| Crystal | Space group | Method | Remark | Result |
|---|---|---|---|---|
| FrFeF6 | R-3m | DFT-PBEsol | doubtful: two programs disagree under PBEsol | unit cell volume (hexagonal axes, Z = 3) 433.2 Å³ |
| Ti8C2N | C2/m, #12 | DFT (r2SCAN) | - | unit cell volume 305.1 Å³; number of atoms in the cell 22 |
| Ta3In | P4/mmm | DFT-PBEsol | - | unit cell volume (Z = 1) 73.48 Å³ |
| As | P63/mmc, #194 | r²SCAN+D3(BJ) | - | unit cell volume 39.87 Å³; number of atoms in the cell 2; volume per atom 19.93 Å³ |